Computed values

Compound; Space group; System; Theory; Remark; Result
PaSc3Os4(112); P4/mmm, #123; -; r²SCAN; -; γ_surf 2.04 J/m²
TiSi2O6; C2/c; O vacancy, site 8f at 0.14 0.49 0.96, in the growth that favours it most; r2SCAN with HSE06 band edges; -; "formation energy at the VBM for charge state +2 -5.77 eV; formation energy at the VBM for charge state +1 -2.65 eV; formation energy at the VBM for charge state 0 1.72 eV"
B-phase VO2; -; -; r2SCAN+U; -; "L* (CIELAB colour) 50; a* 0.00; b* (CIELAB color) -1; CIE 1976 a,b chroma 1"
KNa2P3O9; P-1, #2; N_{O}, site 2i at 0.15 0.87 0.35, in the growth that favours it most; r2SCAN with HSE06 band edges; -; "formation energy at the VBM for charge state 0 1.99 eV; formation energy at the VBM for charge state -1 4.57 eV"
AlNbMoO7; P1, #1; -; r2SCAN+rVV10; -; heat of formation -2.68 eV/atom
Au3In2Sn; P2_1/m, #11; -; r²SCAN; -; "tin 5s occupation number per atom 1.7; centroid of the occupied Sn 5s PDOS (E_F = 0) -7.05 eV; tin 5p occupation number per atom 2.5; centroid of the occupied Sn 5p PDOS (E_F = 0) -3.57 eV"
ScCoGe; P4/nmm, #129; -; r²SCAN; -; "unscreened Drude plasma frequency ħω_p 2.73 eV; lowest principal unscreened plasma frequency 2.60 eV; lowest-energy plasmon 16.69 eV; solar absorptance of an opaque sample 50 %; daylight transmittance of a 10 nm film 29 %; width of the hyperbolic region 0.00 eV"
Ba2BiSbO6(11-20) [R-3] with a BaZrO3(110) [Pm-3m] overlayer; -; -; r2SCAN+rVV10 with HSE06 band edges; -; "valence-band offset (BaZrO3 minus Ba2BiSbO6) -1.57 eV; conduction-band offset (BaZrO3 minus Ba2BiSbO6) 0.408 eV"
RbMnH3; P6_3/mmc, #194; -; r²SCAN; -; "density-of-states mass of conduction electrons 1.1 m_e; effective density of states in the conduction band at 300 K 2.8e+19 per cm³; energy separation to the next conduction band of the same spin 0.27 eV; valence-band hole effective mass 5.1 m_e; valence-band density-of-states effective mass 12 m_e; N_V (300 K) 1e+21 per cm³"
Ba2Si5N8; Pmn21; electrons; HSE06 + spin-orbit coupling; -; "Seebeck coefficient S at T = 900 K and doping concentration 1e+18 cm⁻³ -704 μV/K; Seebeck coefficient S at T = 900 K and doping concentration 1e+19 cm⁻³ -506 μV/K; Seebeck coefficient S at T = 900 K and doping concentration 1e+20 cm⁻³ -308 μV/K; Seebeck coefficient S at T = 900 K and doping concentration 1e+21 cm⁻³ -123 μV/K"
CoMoTeO6; P2_12_12, #18; -; r2SCAN+U+rVV10; -; "vibrational free energy F_vib at T = 50 K 67 meV/atom; vibrational free energy F_vib at T = 100 K 65 meV/atom; vibrational free energy F_vib at T = 200 K 54 meV/atom; vibrational free energy F_vib at T = 298 K 36 meV/atom; vibrational free energy F_vib at T = 600 K -56 meV/atom; vibrational free energy F_vib at T = 1000 K -232 meV/atom"
W3MoSe8; P-6m2; at 300 K; r2SCAN+rVV10; -; "median velocity of phonons carrying heat along the best-conducting direction 2.2 km/s; median relaxation time of heat-carrying phonons along the highest-κ direction 48 ps"
HfBeB; P-6m2, #187; -; r²SCAN; -; heat of formation -0.66 eV/atom
Ti5As3; Pnma, #62; -; r²SCAN; -; net magnetic moment μ 0.00 μ_B/atom
ReTe2Cl12; P-1, #2; +2.4% uniaxial strain along [001]; evGW0@r2SCAN; -; calculated electronic band gap 2.90 eV
Sr3Ni2Zn2As4; P-3m1, #164; -; r²SCAN; metallic, and in good metals electrons carry most of the heat; "Pugh ratio (K/G) 1.77; longitudinal sound velocity 4.62 km/s; transverse wave speed c_T 2.62 km/s; average acoustic velocity 2.91 km/s; T_Debye 310 K; minimum lattice thermal conductivity κ_min 0.70 W/(m·K)"